DFT results

| compound | space group | method | remark | result |
|---|---|---|---|---|
| delta-Ni2Al3 | - | r²SCAN | - | unit cell volume (5 atoms) 67.50 Å³ |
| orthorhombic ordered Zn0.5Hg0.5Se0.5Te0.5 | Pmm2 | PET-OMAD-S (machine-learned potential) | - | unit cell volume 112.8 Å³; number of atoms in the cell 4; volume per atom 28.21 Å³ |
| monoclinic Sr2MgAlN3 | P2_1/c | r²SCAN | - | unit cell volume (Z = 4) 420.3 Å³ |
| tetragonal CoPd2Al3 | P4/mmm | MACE-MPA-0 (machine-learned potential) | - | unit cell volume 80.55 Å³; number of formula units Z 1; volume per atom 13.43 Å³ |
| Y2MgSnO6 | R3 | r²SCAN | - | unit cell volume (hexagonal axes, Z = 3) 375.6 Å³ |
| YLuNi8Cd2 | P-4m2 | PBEsol | doubtful: the cell may not be fully relaxed | unit cell volume (12 atoms) 164.5 Å³ |
| monoclinic AgNCO | P2_1/m | r2SCAN+D3(BJ) | - | unit cell volume (8 atoms) 113.5 Å³; volume per atom 14.19 Å³ |
| monoclinic Mg2BN2Cl | C2/c | PBEsol | - | unit cell volume (Z = 4) 355.7 Å³ |
| Cu3Fe2Te2O12 | P1 | r²SCAN | - | unit cell volume (Z = 1) 202.3 Å³ |
| monoclinic NaNiO2 | P2_1/c | HSE06 | - | unit cell volume 78.06 Å³; number of formula units Z 2; volume per atom 9.757 Å³ |
| rock-salt ZrO | - | r²SCAN | - | unit cell volume (8 atoms) 95.79 Å³; volume per atom 11.97 Å³ |
| orthorhombic Zr3ZnP | Cmcm | r²SCAN | doubtful: it relaxed to a cell whose proportions differ from the given one's by over 8% | unit cell volume (Z = 4) 403.3 Å³ |
| cubic Hf3InN | Pm-3m | r²SCAN | - | unit cell volume (5 atoms) 88.25 Å³ |
| tetragonal Sc3Ru2Al | P4/mmm | SG4 | - | unit cell volume (6 atoms) 102.3 Å³ |
| tetragonal LiCu2AsS4 | I-42m | r²SCAN | - | unit cell volume 300.8 Å³; number of formula units Z 2 |
| rhombohedral MgPt2Zn2Ga2 | R-3m | r²SCAN | - | unit cell volume (hexagonal axes, 21 atoms) 333.4 Å³ |
| monoclinic Ta2Nb7 | C2/m | r²SCAN | - | unit cell volume 324.7 Å³; number of formula units Z 2 |
| cubic MgAl | Fd-3m | PBEsol | - | unit cell volume (16 atoms) 304.7 Å³; volume per atom 19.05 Å³ |
| cubic W2ZnO4 | Fd-3m | MS-B86bl | - | unit cell volume (56 atoms) 629.1 Å³ |
| orthorhombic Sn2SiN4 | Imma | r²SCAN | - | unit cell volume (28 atoms) 321.4 Å³; volume per atom 11.48 Å³ |
| tetragonal CaZnGe | P4/nmm | r2SCAN-L | - | unit cell volume 125.3 Å³; number of formula units Z 2 |
| tetragonal Pb2HfSnO6 | P4/mmm | PBE | - | unit cell volume (10 atoms) 141.8 Å³ |
| chalcopyrite AgInTe2 | - | r2SCANh | - | unit cell volume (Z = 4) 542.9 Å³ |
| tetragonal BaSrGa6Al2 | P4mm | PET-OMat-S (machine-learned potential) | - | unit cell volume 226.5 Å³; number of formula units Z 1 |
| Pb2TiReO6 | Fm-3m | MACE-MPA-0 (machine-learned potential) | - | unit cell volume (40 atoms) 519.8 Å³; volume per atom 12.99 Å³ |
| rhombohedral CeMo6S8 | R-3 | r²SCAN | - | unit cell volume (hexagonal axes, Z = 3) 837.0 Å³ |
| monoclinic SrLaSi4 | P2/c | LDA | - | unit cell volume (Z = 2) 252.9 Å³ |
| tetragonal LaAg2BiO2Se2 | P4mm | LAK | - | unit cell volume 167.1 Å³; number of formula units Z 1 |
| cubic Zn2SiO4 | Fd-3m | HSEsol+SOC | - | unit cell volume (56 atoms) 528.5 Å³; volume per atom 9.437 Å³ |
| Sr2IrGa2 | C2/m | GAM | - | unit cell volume 544.9 Å³; number of atoms in the cell 20 |
| tetragonal TiMo4Ge3 | I4/mmm | PET-OMat-S (machine-learned potential) | - | unit cell volume (16 atoms) 245.9 Å³ |
| tetragonal LiBS2 | I-42d | PBEsol | - | unit cell volume 231.8 Å³; number of atoms in the cell 16 |